Calculated properties

When monoclinic CrBiAsO₆ (space group C2, #5) is calculated with HSE06, the calculated bandgap energy is 1.79 eV.